At the r²SCAN+rVV10 level, monoclinic BaCuS3 (space group P21) shows a mean interband ε″ (800–2500 nm) of 6.4.
According to r²SCAN+rVV10, La2PtAs2 (space group P63/mmc) has an elastic constant C11 of 158 GPa, an elastic constant C12 of 87.6 GPa, an elastic constant C13 of 60.1 GPa, an elastic constant C33 of 131 GPa and an elastic constant C44 of 49.4 GPa.
At the r²SCAN+rVV10 level, trigonal C4H8CdF4MoN2O4 (space group P3221) shows an E_form of -1.09 eV/atom.
At the DFT-r2SCAN level, orthorhombic Au2Y6Zn (space group Immm) shows a reflectivity for light of wavelength 450 nm of 51 %, a reflectivity for light of wavelength 550 nm of 55 %, a reflectivity for light of wavelength 633 nm of 59 % and a reflectivity for light of wavelength 650 nm of 59 %.
According to r²SCAN+rVV10, tetragonal BiOS2Y (space group P4/nmm) has a m_h* (ab plane) of 0.11 mₑ and a c-axis hole effective mass of 26 mₑ.
According to r²SCAN+rVV10 with HSE06 band edges, a LaNi2(110)/cubic HfO2(110) Schottky contact (remark: this method failed a lab check: a barrier's change between two metals on one substrate) has an electron barrier height of 1.52 eV and a hole barrier height of 3.92 eV.
At the r²SCAN+rVV10 level, monoclinic Se3SnZr (space group C2/m) shows a 4d-projected electron count per Zr site in the occupied bands of 2.7, a 5s-projected electron count per Sn site in the occupied bands of 1.8, a tin 5s band centre (filled states only, valence band top at zero) of -5.59 eV, a 5p-projected electron count per Sn site in the occupied bands of 1.8, a 4p-projected electron count per Se site in the occupied bands of 4.5 and a selenium 4p band centre (filled states only, valence band top at zero) of -2.52 eV.
According to DFT-r2SCAN, monoclinic Ni5O6 (space group C2/m) has a ρ of 6.21 g/cc, an E_hull (compound itself excluded from the hull) of 44 meV per atom and a cohesive energy of 4.77 eV/atom.
According to r²SCAN+rVV10, ScSi(010) on a TeO2(100) substrate, fit 2 has a shortest nearest-neighbour distance across the interface of 1.86 Å and a dipole potential step across the interface of -1.10 eV.
At the OFR2 level, AlC3Ta4 MAX phase shows an E_form of -0.64 eV/atom.
According to DFT-r2SCAN, orthorhombic CuIrPtZr (space group Pmmm) has an unscreened plasma frequency of 3.27 eV, an RMS Fermi velocity of 5.34 ×10⁵ m/s, a bulk resistivity × electron mean free path of 28.8 ×10⁻¹⁶ Ω m², a ħω_p,min of 3.15 eV, a Drude plasma energy (maximum over directions) of 3.35 eV and a resistivity–mean free path product along the best axis of 26.1 ×10⁻¹⁶ Ω m².
According to DFT-r2SCAN, the 99Ru nuclear gamma resonance (NGR) spectrum of tetragonal B8Fe2Ru18Ti9 (space group P4/mbm) has a mean isomer shift δ with respect to metallic ruthenium of -0.12 mm/s.
According to N12, trigonal BeMgSe3Zn (space group P3m1) (+3.6% [1-100]/[0001] shear strain) has an average electronic part of the relative permittivity of 5.841 and a directionally averaged long-wavelength refractive index of 2.417.
According to r²SCAN+rVV10, the 237Np nuclear gamma resonance (NGR) spectrum of monoclinic NpRbSnTe3 (space group P21/m) has a Np isomer shift δ (vs. NpAl2) of 24 mm/s.
According to strained cells' stresses (r²SCAN+rVV10), rock-salt MgSe (space group Fm-3m) has a longitudinal modulus C_L as entered in AMSET of 132 GPa.
According to DFT-r2SCAN, rhombohedral AuLaPdZn (space group R3m) has a volume-normalised absorption cross-section of a small spherical particle in water over 400–700 nm of 23 μm²/μm³ and a volume-normalised absorption cross-section of a small spherical particle in water over 700–1350 nm of 5.3 μm²/μm³.
According to r²SCAN+rVV10, Na3CeSn2Se6 (space group C2/m) has a DOS at the Fermi level of 0.45 per eV per atom.
At the DFT-r2SCAN level, tetragonal Ga2Pd4Sr (space group P42/mnm) shows a minimum Pd–Ga interatomic distance of 2.55 Å and a minimum Sr–Ga interatomic distance of 3.07 Å.
According to DFT-r2SCAN, tetragonal Bi2SSc2Sr2 (space group I4/mmm) has a Curie transition temperature of 168 K and a magnon band width of 213 meV.
At the DFT-r2SCAN level, the N_O–Zr_Si pair in low quartz (silica) shows a lowest energy found at a separation of 3.53 Å relative to the nearest-neighbor pair (charge state -1) of -0.61 eV and a lowest energy found at a separation of 3.62 Å relative to the nearest-neighbor pair (charge state -1) of -0.88 eV.
According to DFT-r2SCAN, the (010) facet of diopside (calcium magnesium metasilicate) (space group C2/c) (top layer a half layer of O, then Ca) has a γ_surf of 1.12 J/m².
According to r²SCAN+rVV10, monoclinic F4GaIn (space group C2/c) has an E_exfol of 7.1 meV/Å², an E_exfol/atom of 22 meV per atom, an exfoliation energy E_exf referenced to a more stable stacking sequence of 11.4 meV/Å², an IE (monolayer) of 6.36 eV and a depth of the monolayer conduction band minimum below the vacuum level of 2.48 eV.
According to r²SCAN+U, Hg3CrO5 (space group Pca21) has a formation energy relative to the convex hull of 5 meV per atom, a ρ of 8.58 g/cc and a ΔH_f (incl. SOC) of -1.000 eV/atom.
According to r²SCAN with HSE06 band edges, F on O's site in Sr2GaNbO6 (space group I4/m) (site 8h at 0.22 0.28 0) (remark: further charges may be stable) has a donor level (+1/0) above E_v of 4.00 eV and a donor level (+1/0) below E_c of 0.96 eV.